Calculated properties

C4H6BCrF5N2 (C2/c) by r2SCAN+rVV10 → largest sphere-integrated spin magnetic moment 2.98 μ_B, avg. spin splitting (VBM − 1 eV to VBM) 0.001 eV, avg. spin splitting (CBM to CBM + 1 eV) 0.039 eV, stabilization energy of the best altermagnetic state over the best competing magnetic state 0.0 meV per magnetic atom
L12 ZrRh3 by DFT (r2SCAN) → average energy of a set of vacancies 2.41 eV
NbCoRuIr (Pmmm) by DFT (r2SCAN) → nearest-neighbour bond length d(Co–Ir) 2.68 Å, nearest-neighbour bond length d(Nb–Ru) 2.68 Å
cubic BaZrO3 (110) contacted by delafossite PtCoO2 (0001), coincidence cell 2 by r2SCAN+rVV10 with HSE06 band edges (remark: this method failed a lab check: a barrier's change between two metals on one substrate) → Φ_Bn 1.71 eV, Φ_Bp 2.97 eV
Zr6ZnIn5 (Cmmm) by DFT (r2SCAN) → free-carrier plasma energy without interband screening 4.46 eV, lowest principal unscreened plasma frequency 3.24 eV, lowest bulk plasmon energy 14.31 eV, solar absorptance of an opaque sample 47 %, daylight transmission at 10 nm thickness 30 %, width of the hyperbolic frequency range 0.00 eV
trigonal Rh3In2Sn (#164), Sn-119 Moessbauer spectrometry by DFT (r2SCAN) → Sn IS vs. CaSnO3 or SnO2 1.31 mm/s, Mössbauer quadrupole splitting of tin -0.15 mm/s, Sn-site V_zz 1.79 ×10²¹ V/m², η_Q(Sn) 0.00
monoclinic LiCuAl2Se2S2 (#5) by r2SCAN-L → theoretical electronic band gap 2.36 eV
monoclinic CaN2Br2 (#12) by r2SCAN+rVV10 → absolute value of eQV_zz/h at the nitrogen nucleus 5.67 MHz, highest N NQR frequency 4.26 MHz, Br-site V_zz -2.44 ×10²¹ V/m², η_Q(Br) 0.07, absolute value of eQV_zz/h at the bromine nucleus 18.2 MHz, highest Br NQR frequency 9.13 MHz
monoclinic PbZrO3 (lead zirconium oxide) (#14) by DFT (r2SCAN) → energy above hull (E_hull) 60 meV atom⁻¹, E_coh 6.09 eV per atom, theoretical density 7.66 g/cc, formation energy with SOC -2.629 eV per atom [measured: PbZrO3 (Pbam): density 8.3 g/cm³]
wurtz-stannite Cu2CdSiSe4, (010) facet by DFT (r2SCAN) → surface ionization energy 5.08 eV
hexagonal Ca2Mg6In3 (#189) by DFT (r2SCAN) → absolute value of eQV_zz/h at the indium nucleus 117 MHz, highest In NQR frequency 19.2 MHz
orthorhombic Sc2TiPt3 (#71) by DFT (r2SCAN) → theoretical density 11.40 g/cc, E_compound − E_competing phases -11 meV atom⁻¹, E_coh 6.18 eV per atom, density of states at the Fermi level 0.48 per eV per atom
TiNiRhPt (Pmmm) by DFT (r2SCAN) → Fermi-level DOS including spin-orbit effects 0.36 per eV per atom, atomisation energy per atom including spin-orbit effects 5.66 eV per atom
tetragonal ZnSiAs2 (101)/tetragonal ZnGeP2 (101) heterostructure, coincidence cell 2 by hybrid DFT (HSE06) (remark: not checked against measurements) → band offset VBM(ZnSiAs2) − VBM(ZnGeP2) 0.29 eV, band offset CBM(ZnSiAs2) − CBM(ZnGeP2) 0.12 eV
cubic Ga4SbAs3 (#215) by r2SCAN's bands fitted to HSE06's (with spin-orbit coupling) → E_CBM − E_VBM of the bands used (HSE06+SOC) 0.68 eV
a-Zn0.33Ga0.31Sn0.24In0.12O1.45 by DFT (r2SCAN) (remark: a learned potential made the glass) → DC dielectric constant 14.106
tetragonal Rb2ZnGeSe4 (#121), at 600 kelvin by r2SCAN+rVV10 → phonon thermal conductivity (κ_ph) 0.95 W/m-K, lattice thermal conductivity without isotope scattering 0.96 W/m-K, phonon thermal conductivity κ_ph in grains of size 100 nm 0.85 W/m-K, phonon thermal diffusivity D_ph 0.64 mm²/s, constant-volume heat capacity 1.49 MJ/(m³ K), heat-capacity-weighted anharmonic phonon linewidth as a percentage of frequency 5.3
tetragonal Ba2PdAu3Sb4 (#115) by r2SCAN+rVV10 → ρλ along the worst axis 42.9 ×10⁻¹⁶ Ω m²
SrSc2Zn9 (R-3m) by DFT (r2SCAN) → interband imaginary permittivity ε″ at 0.5 eV 102, interband imaginary permittivity ε″ at 0.75 eV 65, interband imaginary permittivity ε″ at 1 eV 40, interband imaginary permittivity ε″ at 1.25 eV 27, interband imaginary permittivity ε″ at 1.5 eV 18, interband imaginary permittivity ε″ at 2 eV 9.1
hexagonal In2TeSe (#187) by r2SCAN+D3(BJ) → orientationally averaged effective hole mass (harmonic average) 0.138 m₀
CsCaTiCl6 (C2) by r2SCAN+U+rVV10 → theoretical minimum direct energy gap 1.79 eV
Ca3Al3NbSi2O14 (P321), O vacancy, site 2d at 1/3 2/3 0.78 by r2SCAN with HSE06 band edges (remark: further charges may be stable) → zero-phonon energy for hole capture at a centre of charge 0 3.42 eV, lattice relaxation energy for hole capture by the 0 charge state 1.59 eV, mean phonon energy E_ph for capture of a hole by the 0 charge state 67 meV, lower limit of the Huang-Rhys parameter for hole capture at q = 0 23.6, classical barrier ΔE_b for non-radiative hole capture in the 0 charge state 0.53 eV, photoluminescence peak energy for radiative recombination of a valence-band hole with the defect in charge state 0 1.83 eV
cubic La3RuBr3 (#214) by r2SCAN+rVV10 → interband imaginary permittivity ε″ at 0.5 eV 12, interband imaginary permittivity ε″ at 0.75 eV 8.7, interband imaginary permittivity ε″ at 1 eV 5.2, interband imaginary permittivity ε″ at 1.25 eV 2.1, interband imaginary permittivity ε″ at 1.5 eV 4.0, interband imaginary permittivity ε″ at 2 eV 6.0
hexagonal Cu2HfAl (#194) by DFT (r2SCAN) → perceptual lightness L* 77, a* value -2, color parameter b* 2, C* value in CIELAB color space 2